## tetragonal RhCaSrBa₂ in P4/mmm
r2SCAN results
mean atomic volume: 43.8 Å³ per atom

## tetragonal Fe₄WV₁₅ in P4/mmm
r2SCAN results
plasma energy ħω_p: 4.25 eV
√⟨v_F²⟩: 3.13 ×10⁵ m/s
ρ·λ: 10.2 ×10⁻¹⁶ Ω m²
minimum unscreened plasma frequency: 3.57 eV
largest principal plasma frequency: 4.55 eV
ρ × λ (best axis): 9.06 ×10⁻¹⁶ Ω m²

## tetragonal MgBaPF in P4/nmm, electrons in the conduction band
HSE06 with spin–orbit coupling results
Seebeck coefficient at 600 K and a carrier concentration of 1e+18 cm⁻³: -508 μV K⁻¹
Seebeck coefficient at 600 K and a carrier concentration of 1e+19 cm⁻³: -313 μV K⁻¹
Seebeck coefficient at 600 K and a carrier concentration of 1e+20 cm⁻³: -140 μV K⁻¹

## Na3La2CeTe6 in C2/m
r2SCAN+rVV10 results
mean Bader basin volume V_Bader of Na: 10.3 Å3
mean Bader basin volume V_Bader of La: 23.5 Å3
mean Bader basin volume V_Bader of Ce: 22.8 Å3
mean Bader basin volume V_Bader of Te: 51.0 Å3

## CuAu-ordered InGaP2 in P-4m2, P vacancy
DD-RSH-CAM results
emission FWHM at room temperature for hole capture in charge state 0: 0.34 eV

## monoclinic Bi₃Ca₆As in P2₁/c
r2SCAN+rVV10 results
main component V_zz of the EFG tensor at As: 3.83 ×10²¹ V/m²
asymmetry parameter of the electric field gradient at As: 1
modulus of the arsenic nuclear quadrupole coupling e²Qq/h: 28.8 MHz
highest-frequency As NQR line: 16.6 MHz

## ilmenite-type NbLiO₃ in R-3
HSE06 results
E_f: -2.63 eV/atom
experiment: NbLiO3 (R3c): formation enthalpy -1338 kJ/mol, or -2.774 eV/atom

## InAl5P2As4 in P3m1, -0.5% biaxial strain in the (0001) plane
DD-PBE0 results
strong-absorption onset (α = 10 μm⁻¹): 3.116 eV
R(589 nm): 27.79 %
589 nm refractive index: 3.228
Im(ñ) at 589 nm: 0.054
193 nm refractive index: 1.650
Im(ñ) at 193 nm: 2.873

## monoclinic CoY₅ in C2/m
r2SCAN results
PDOS(E_F) of yttrium 4d orbitals per eV per atom of Y: 0.65
PDOS(E_F) of cobalt 3d orbitals per eV per atom of Co: 0.24

## triclinic NbTe₂Br₂ in P-1
HSE06+D3(BJ) results
mean atomic volume: 27.3 Å³ per atom

## rhombohedral ScInB₂O₆ in R-3, Vac(O)
r2SCAN with HSE06 band edges results
ZPL (h⁺ capture at q = +1): 3.19 eV
relaxation energy for hole capture in charge state +1: 2.00 eV
mean phonon energy ħω for hole capture at q = +1: 72 meV
lower bound on the Huang–Rhys factor S for hole capture in charge state +1: 27.8
classical activation barrier to radiationless hole capture at a centre of charge +1: 0.18 eV
emission maximum assuming radiative hole capture by a center of charge +1: 1.19 eV

## triclinic C₃H₅NTe₂ in P-1, 4 GPa
r2SCAN+D3(BJ) results
mean atomic volume: 11.8 Å³ per atom

## Zr5TiN6 in C2/m
r2SCAN results
room-temperature resistivity: 19.9 μΩ·cm

## Ni3OF5 in P1
r2SCAN+U results
upper limit of the energy barrier to polarisation reversal: 317 meV/atom
upper bound on the polar well depth: 167 meV/atom
intrinsic coercive field E_c (upper bound): 222 MV/cm
nonpolar reference energy per atom above the polar state: 167 meV/atom

## CsAlSe3 in Cc, -0.8% biaxial strain in the (001) plane
B3LYP results
calculated minimum vertical band gap: 3.161 eV

## tetragonal NbVO₅ in P4/nmm, ε = +1.5% along [100], all other strain components zero
PET-OMAD-S+D3(BJ) (machine-learned potential) results
strain energy per atom: 1.707 meV/atom
σ (uniaxial, tension positive): 2.869 GPa